At the M06-2X level, monoclinic MgAg2SiSSe3 (Cm, No. 8) shows a calculated lowest direct band-gap energy E_dir of 4.310 eV.